First-principles data

Within r²SCAN, Sc₃ZrO₆ [P2₁/m] is found to have a shortest Sc–O bond length of 2.04 Å and a shortest Zr–O bond length of 2.21 Å.
amorphous AsTe (atomic ratio As:Te = 39:61) was studied in r2SCAN+D3 (remark: a learned potential made the glass), where its formation energy equals 0.113 eV/atom.
CdGe2O5 [P-1] was studied in AMSET without the carriers' screening of phonons (r2SCAN's bands fitted to HSE06's, with spin-orbit coupling), where its AMSET-calculated hole mobility μh at 600 K equals 0.0 cm²/Vs, its p-type PF_max (AMSET, 600 K) equals 1.1 μW/(cm K²), its thermoelectric power from AMSET for 10¹⁹ holes/cm³ at 600 K equals 564 uV/K, its ZT_max (p-type, T = 600 K, κph assumed) equals 0.07, its hole drift mobility along the second-best axis at T = 600 K from AMSET equals 0.0 cm²/Vs and its polar optical phonon scattering rate of holes in the pure crystal at 600 K equals 888.2 per ps.
Ca₂Pd₃AgSb₄ [P4̄m2] was studied in r²SCAN, where its light transmittance τv of a 10 nm layer equals 56 %, its width of the hyperbolic frequency range equals 0.00 eV and its absorptive part ε2 of the interband dielectric function averaged from 800 to 2500 nm equals 36.
Within r2SCAN+rVV10, Nb₂NiSe₄S₂ [C2/m] is found to have a bare Drude plasma energy of 1.95 eV, a minimum unscreened plasma energy over polarizations of 0.30 eV, a lowest plasmon frequency of 20.62 eV, a solar absorptivity of the opaque material of 64 %, a light transmittance τv of a 10 nm layer of 37 % and a width of the hyperbolic frequency range of 0.25 eV.
Within r2SCAN+rVV10, ordered CuGa₀.₅Al₀.₅Te₂ [I4̄2m] is found to have an effective mass of holes in the a–b plane of 0.42 m0 and a hole mass parallel to the c-axis of 0.51 m0.
ZnNiPdO₄ [Imma] was studied in r2SCAN+U, where its energy above hull (E_hull) equals 0.0 meV/atom and its calculated density equals 6.48 g cm⁻³.
Within r2SCAN+rVV10, Na₃Nd₂YTe₆ [C2/m] is found to have a me* along a of 0.40 m0, an electron effective mass along [010] of 0.41 m0 and an electron effective mass perpendicular to the ab plane of 0.59 m0.
Within r²SCAN, Mg₃V₂Al₁₈ [Fd3̄m] is found to have a second-order elastic constant C11 of 167 GPa, a second-order elastic constant C12 of 57.4 GPa and a second-order elastic constant C44 of 68.2 GPa.
Within PBEsol, Mg₃V₂O₈ (magnesium orthovanadate) [Cmce] (+1% biaxial strain parallel to (100)) is found to have a lowest zone-center optical phonon frequency (negative if imaginary) of 137.3 1/cm, a mean high-frequency relative permittivity of 3.785 and a static refractive index n(0) averaged over directions of 1.945.
Within r2SCAN with HSE06 band edges, the AlAs (001)/NbNi₃ interface (remark: this method failed its lab check) is found to have a φBn of 1.03 eV and a φBp of 0.96 eV.
YSi3 [I4/mmm] was studied in r²SCAN, where its ρ (I ∥ a) at room temperature equals 35 μΩ-cm and its ρ (I ∥ c) at room temperature equals 52 μΩ-cm.